First-principles data

lapieite (NiCuSbS3), copper-site vacancy
functional: r²SCAN with HSE06 band edges
acceptor ionization energy (-1/0): 0.02 eV
acceptor level (-1/0) below E_c: 1.40 eV

P2Te2O9 in No. 9, oxygen interstitial
functional: HSE06
donor level (0/+1) above E_v: 0.83 eV
donor ionization energy (0/+1): 4.24 eV
transition level (-2/0) above E_v: 2.64 eV
transition level (-2/0) below E_c: 2.43 eV

Ruddlesden–Popper Sn2Ba3O7, tin on the barium site, site multiplicity 4, Wyckoff letter e, coordinates 0 0 0.19
functional: r²SCAN with HSE06 band edges
remark: further charges may be stable
transition level (0/+2) above E_v: 2.02 eV
transition level (0/+2) below E_c: 1.52 eV

MgO (magnesium monoxide), vacancy-aluminum pair (V_O–Al_Mg)
functional: HSE06
triple donor level (+2/+3) above E_v: 2.26 eV
triple donor level (+2/+3) below E_c: 4.28 eV
double donor level (+1/+2) above E_v: 3.29 eV
double donor level (+1/+2) below E_c: 3.25 eV

Ba2TeSe2 in No. 139, hydrogen interstitial defect
functional: DD-RSH-CAM
donor level (0/+1) above E_v: 1.53 eV
donor ionization energy (0/+1): 0.73 eV
acceptor ionization energy (-1/0): 1.54 eV
acceptor level (-1/0) below E_c: 0.72 eV

InGaZnO4 (indium gallium zinc oxide) in No. 10, silicon-nitrogen pair (Si_Ga–N_O), ordered mixed crystal
functional: HSE06
triple donor level (+2/+3) above E_v: 0.63 eV
triple donor level (+2/+3) below E_c: 2.35 eV
double donor level (+1/+2) above E_v: 0.70 eV
double donor level (+1/+2) below E_c: 2.28 eV
donor level (0/+1) above E_v: 1.50 eV
donor ionization energy (0/+1): 1.49 eV

double perovskite CaBa2TeO6, substitutional nitrogen impurity at the oxygen site
functional: HSE06
donor level (0/+1) above E_v: 1.26 eV
donor ionization energy (0/+1): 3.97 eV
acceptor ionization energy (-1/0): 2.29 eV
acceptor level (-1/0) below E_c: 2.93 eV

CdCu2GeTe2Se2 in No. 42, substitutional nitrogen impurity at the tellurium site
functional: HSE06
acceptor ionization energy (-1/0): 0.03 eV
acceptor level (-1/0) below E_c: 0.58 eV